Computed values

Within r2SCAN+rVV10 shifted to the HSE06 gap, Na2AgRhBr6 in No. 146 is found to have a long-wavelength refractive index of 2.26, an optical permittivity ε_opt of 5.09, a refractive index at 589 nm of 2.53, a Δn (long-wavelength limit) of 0.035, a birefringence at 589 nm of 0.062 and a threshold energy for direct absorption of 1 per micrometer of 2.64 eV.

Within DFT-r2SCAN, Rh3SnB in No. 127 is found to have an optical absorption per unit volume of a small spherical particle in water between 400 and 700 nm of 15 μm²/μm³ and an optical absorption per unit volume of a small spherical particle in water between 700 and 1350 nm of 3.1 μm²/μm³.

Ca6SbP5 in No. 157 was studied in GAM, where its CBM effective mass equals 0.35 m_e.

Fr4Sb2S5 in No. 8 was studied in r2SCAN+rVV10, where its energy above hull (E_hull) equals 23 meV per atom, its ρ equals 4.84 g/cm^3 and its ΔEf with SOC equals -1.007 eV atom⁻¹.

HgGa4As4Se(0001) in No. 160 (top layer half a plane of Hg, then As and, on the other side, top layer half a plane of Hg, then Se) was studied in r2SCAN+rVV10, where its mean surface energy γ equals 0.81 J m⁻² and its isotropic part of the mean tensile surface stress equals 0.9 N/m.

Within r2SCAN with HSE06 band edges, the V_O defect in SrSnTeO6 in No. 149 (growth conditions most conducive to defect formation) (remark: further charges may be stable) is found to have an energy of defect formation with the Fermi level at the gap centre of 1.90 eV.

BaTeSe2 in Pm was studied in r2SCAN+rVV10 (remark: has imaginary modes; may be too low, without LO-TO splitting), where its largest phonon frequency in the Brillouin zone equals 196 cm^-1.

Within DFT-PBEsol, SrAgCl6 in No. 166 is found to have a mean density of states in a window of roughly ±0.2 eV centred on EF of 0.258 states/eV per atom.

Within DFT-r2SCAN, La6Zn5Al in Cmmm is found to have a B0 of 48 GPa.

Within DFT-r2SCAN, CaIrIn5 in No. 123 is found to have a Ca 3d contribution to N(EF) in states per eV per Ca atom of 0.33, an Ir 5d contribution to N(EF) in states per eV per Ir atom of 0.38, an In 5s contribution to N(EF) in states per eV per In atom of 0.043 and an In 5p contribution to N(EF) in states per eV per In atom of 0.25.

The H_i–V_O center in monoclinic zirconium(IV) oxide was studied in DFT-HSE06, where its Eb (Fermi level at the host's own trapped hole's level, isolated defects minus complex) equals -0.18 eV and its Eb (EF at the CBM, isolated defects minus complex) equals 0.67 eV.

Sc4Ni3Rh in No. 47 was studied in DFT-r2SCAN, where its optical absorption per unit volume of a small spherical particle in water between 400 and 700 nm equals 21 μm²/μm³ and its optical absorption per unit volume of a small spherical particle in water between 700 and 1350 nm equals 7.8 μm²/μm³.

BeCuGe2As4 in No. 121 was studied in PET-OMat-S (machine-learned potential) (remark: without LO-TO splitting), where its maximum zone-center phonon frequency (no LO-TO splitting) equals 509 cm^-1.

Within DFT-HSE06, In3GaP3As in No. 8 (-1.2% equibiaxial strain in (001)) is found to have a softest optical mode frequency at q = 0 (negative if unstable) of 51.44 cm^-1.

BaGe2P2 in P42mc was studied in HSE06 + spin-orbit coupling, where its undoped a-axis Seebeck coefficient at 900 K equals -171 uV/K, its thermopower S (undoped, c direction, 600 K) equals 288 uV/K and its thermopower S (undoped, c direction, 900 K) equals 182 uV/K.

Within r2SCAN with HSE06 band edges, the V_F defect in AuOF in No. 148 (host decomposition products as atomic reservoirs) is found to have an energy of defect formation with the Fermi level at the gap centre of 1.05 eV.